First-principles data

Q: What does GGA-PBE give for Cu [Fm-3m]?
A: The unit cell volume (4 atoms) is 47.63 Å³.

Q: What does r2SCAN meta-GGA give for C2 Na2 O4 [I4_1/amd, no. 141]?
A: The unit cell volume (Z = 4) is 347.2 Å³.

Q: What does PET-OMat-S (machine-learned potential) give for Ca3 O7 P1 V1 [I4mm, no. 107]?
A: The cell volume V is 278.2 Å³ and the number of formula units Z is 2.

Q: What does PET-OMat-S (machine-learned potential) give for scheelite-type AgIO4?
A: The cell volume (24 atoms) is 359.2 Å³ and the volume per atom is 14.97 Å³.

Q: What does vdW-DF-cx give for scandium magnesium nitride (Sc2Mg2N) [P-3m1, no. 164]?
A: The volume of the conventional unit cell is 92.90 Å³, the number of formula units Z is 1 and the volume per atom is 18.58 Å³.

Q: What does HSE06 hybrid DFT give for Cd3PbSn2Se4Te2 [C2]?
A: The cell volume (24 atoms) is 653.6 Å³.

Task: estimate the r2SCAN+U result for K5CuO4 [P21/c].
Answer: unit cell volume 366.4 Å³, number of formula units Z 2 and volume per atom 18.32 Å³

Task: estimate the GGA-PBEsol result for NbFeSb half-Heusler.
Answer: cell volume V 204.1 Å³ and number of formula units Z 4

Q: What does r2SCAN meta-GGA give for the Na-Li-Pb compound Na2LiPb [P4/nmm, no. 129]?
A: The volume of the unit cell is 199.8 Å³ and the number of formula units Z is 2.

Task: estimate the GGA-PBE result for Sc2In2AlGaN6 [Cm].
Answer: unit cell volume (Z = 4) 661.7 Å³

Q: What does r2SCAN meta-GGA give for potassium yttrium niobium oxide (KY2NbO6) [R3, no. 146]?
A: The conventional cell volume (hexagonal axes, Z = 3) is 440.0 Å³.

Task: estimate the GGA-PBE result for the Mo-Al compound MoAl5 [R-3c, no. 167].
Answer: unit cell volume (hexagonal axes) 558.3 Å³ and number of atoms in the cell 36

Task: estimate the r2SCAN+rVV10 result for Zn(OH)2·H2O [P2_1/m, no. 11].
Answer: unit cell volume (Z = 2) 135.2 Å³

Q: What does r2SCAN meta-GGA give for Hg2RhF8 [P-1]?
A: The volume of the unit cell (11 atoms) is 152.5 Å³.

Q: What does r2SCAN meta-GGA give for the Li-Sr-Ni compound LiSrNi [P-62m, no. 189]?
A: The volume of the conventional unit cell (Z = 3) is 203.6 Å³.

Task: estimate the vdW-DF3-opt2 result for Ba2Pd3O5 [Cmmm].
Answer: volume of the conventional unit cell (20 atoms) 321.4 Å³ and volume per atom 16.07 Å³

Q: What does r2SCAN+rVV10 give for K-struvite (KMgPO4·6H2O)?
A: The unit-cell volume is 457.5 Å³, the number of atoms in the cell is 50 and the volume per atom is 9.150 Å³.

Task: estimate the r2SCAN+U result for iron indium aluminum oxide (Fe6In7AlO21) [P6_3/m, no. 176].
Answer: cell volume V (70 atoms) 817.6 Å³ and volume per atom 11.68 Å³

Task: estimate the rMS-RPBEl result for Cd1 Li2 Si1 Te4 [I-42m, no. 121].
Answer: unit cell volume (Z = 2) 507.1 Å³

Task: estimate the DFT-LDA result for hafnium ruthenium phosphide (HfRu2P2) [I4/mmm, no. 139].
Answer: volume of the conventional unit cell (10 atoms) 140.3 Å³ and volume per atom 14.03 Å³

Task: estimate the GGA-PBEsol result for the Ba-Pd-Al compound BaPd2Al [Pmmn, no. 59].
Answer: unit cell volume 184.9 Å³ and number of formula units Z 2

Q: What does GGA-PBEsol give for As3 Nb3 P1 Sb2 Ta3 [C2, no. 5]?
A: The conventional cell volume is 432.7 Å³ and the number of formula units Z is 2.

Task: estimate the DFT-LDA result for magnesium gallium sulfide (MgGa2S4) [C2/c, no. 15].
Answer: volume of the conventional unit cell 1672 Å³ and number of formula units Z 12

Q: What does CHGNet 0.3.0 (machine-learned potential) give for barium copper oxide (BaCu2O2) [I4_1/amd, no. 141]?
A: The unit cell volume is 337.0 Å³ and the number of formula units Z is 4.

Q: What does GGA-PBEsol give for Li2YScSe4 [P2/m]?
A: The volume of the unit cell is 168.7 Å³ and the number of atoms in the cell is 8.

Q: What does r2SCAN meta-GGA give for lanthanum manganese rhodium phosphide (La2MnRh3P4) [P-4m2, no. 115]?
A: The cell volume V is 172.6 Å³ and the number of formula units Z is 1.

Q: What does r2SCAN+U+rVV10 give for cobalt hafnium tin oxide (Co2HfSnO6) [P2_1/c, no. 14]?
A: The volume of the unit cell (Z = 2) is 220.6 Å³.

Task: estimate the GGA-PBEsol result for Nb4Mo3Ir [Pmmm].
Answer: conventional cell volume (Z = 1) 129.4 Å³

Q: What does DFT-LDA give for C1 O1 S1 [R3m, no. 160]?
A: The cell volume V (hexagonal axes) is 160.0 Å³ and the number of formula units Z is 3.

Task: estimate the GGA-PBEsol result for cadmium sulfide (CdS) [P3m1, no. 156].
Answer: unit cell volume 395.3 Å³, number of atoms in the cell 16 and volume per atom 24.70 Å³

Q: What does r2SCAN meta-GGA give for perovskite SrIrO3 [Pnma]?
A: The conventional cell volume is 246.0 Å³ and the number of atoms in the cell is 20.

Q: What does HSE06+D3 give for Cs5 F5 O2 [Cmmm, no. 65]?
A: The unit cell volume is 622.3 Å³ and the number of formula units Z is 2.